AM05 predicts that Pd3Cu2Ge [Cmmm] has a volume of the unit cell of 160.8 Å³ and a number of formula units Z of 2.
DFT-r2SCAN gives B2 lithium chloride a volume of the conventional unit cell (Z = 1) of 34.81 Å³.
DFT-PBE predicts that PbHfS₃ [Pnma] has a conventional cell volume of 499.2 Å³ and a number of formula units Z of 4.
DFT-r2SCAN predicts that Li₂HgSnSeTe₃ [Cm] has a cell volume (Z = 2) of 498.8 Å³.
DFT-r2SCAN gives Na4(CN)2(CN2) [I-42d] a unit cell volume (44 atoms) of 660.4 Å³.
DFT-HSE06 predicts that Zr₃SnO₈ [I4̄2m] has a volume of the unit cell of 270.8 Å³ and a number of formula units Z of 2.
DFT-PBEsol gives Zr₈In₄GaSn₃ [I4/mmm] a volume of the unit cell (Z = 2) of 672.6 Å³.
OFR2 predicts that M'-lutetium tantalate has a cell volume V of 141.2 Å³, a number of atoms in the cell of 12 and a volume per atom of 11.77 Å³.
DFT-PBEsol gives Bi₂Zn [I4/mmm] a unit cell volume of 153.5 Å³ and a number of formula units Z of 2.
DFT-r2SCAN gives Ti₂WO₆ [P3̄1m] a volume of the unit cell (9 atoms) of 94.14 Å³.
DFT-r2SCAN gives CsLaO₂ [R3m] a unit-cell volume (hexagonal axes, 12 atoms) of 255.1 Å³ and a volume per atom of 21.26 Å³.
r²SCAN+U+rVV10 predicts that Mg₂CoBr₆ [P3̄1m] has a unit-cell volume (9 atoms) of 233.2 Å³.
DFT-HSE06 gives CsLi₅Bi₂ [P3m1] a cell volume V of 227.9 Å³ and a number of formula units Z of 1.
DFT-HSE06 predicts that BaPdO₂ [Cmcm] has a volume of the conventional unit cell (16 atoms) of 275.8 Å³.
DFT-PBE predicts that Fe2NiAu3 [Fd-3m] has a unit-cell volume of 1434 Å³ and a number of atoms in the cell of 96.
DFT-r2SCAN predicts that Li₅Mn₆N₆ [C222] has a conventional cell volume (Z = 2) of 369.2 Å³ and a volume per atom of 10.86 Å³.
DFT-PBEsol gives Fe₃CoNi₂ [P4/mmm] a unit-cell volume (Z = 1) of 64.71 Å³.
DFT-r2SCAN gives HgBeZnTe₃ [P3m1] a volume of the conventional unit cell (Z = 1) of 172.5 Å³.
PET-OMAD-S (machine-learned potential) gives ordered Sn₀.₅Ge₀.₅C [R3m] a conventional cell volume (hexagonal axes, 12 atoms) of 167.1 Å³.
RPBE gives Pt (platinum) [Fm3̄m] a cell volume (4 atoms) of 63.54 Å³.
DFT (LDA) predicts that CaPd₂Ge₂ [I4/mmm] has a conventional cell volume of 179.9 Å³ and a number of formula units Z of 2.
MACE-MPA-0 (machine-learned potential) predicts that Fe2CoPt3Ni2 [Pmm2] has a unit cell volume (8 atoms) of 105.9 Å³.
DFT-r2SCAN predicts that Al₃₂SbN₃₁ [P4̄3m] has a unit cell volume of 693.1 Å³ and a number of formula units Z of 1.
DFT-PBEsol gives LiCaBr₃ [Pm3̄m] a unit cell volume (5 atoms) of 172.2 Å³ and a volume per atom of 34.45 Å³.
r²SCAN+rVV10 gives IrIn6Bi2 [Amm2] a unit cell volume (18 atoms) of 456.3 Å³.
DFT-r2SCAN predicts that ScGaO₃ [C2/m] has a cell volume of 235.6 Å³ and a number of atoms in the cell of 20.
DFT-PBE gives CsCl-type TiCo a volume of the unit cell of 26.60 Å³ and a number of atoms in the cell of 2.
DFT-r2SCAN gives Zr3PdS [Cmcm] a unit cell volume (Z = 4) of 395.2 Å³.
DFT-r2SCAN predicts that ordered In₀.₅Ga₀.₅N [Pmc2₁] has a unit cell volume (8 atoms) of 106.7 Å³.
DFT-PBEsol gives GeTiCSn [P3m1] a volume of the conventional unit cell of 72.68 Å³, a number of atoms in the cell of 4 and a volume per atom of 18.17 Å³.
DFT-PBE predicts that K4CdP2 [R-3m] has a volume of the conventional unit cell (hexagonal axes, Z = 3) of 774.3 Å³.
DFT-r2SCAN gives SnPb3Se2Te2 [Fmm2] a volume of the unit cell of 1040 Å³ and a number of atoms in the cell of 32.